Computed values

* Ge1 In3 Pd12 [P4/mmm]: r2SCAN ε_2^inter(0.5 eV) 63, ε_2^inter(0.75 eV) 35, ε_2^inter(1 eV) 25, ε_2^inter(1.25 eV) 27, ε_2^inter(1.5 eV) 41, ε_2^inter(2 eV) 29
* PbS(100) on a CaPdF6(11-20) substrate: r2SCAN+rVV10 with HSE06 band edges valence band offset (PbS relative to CaPdF6) 3.92 eV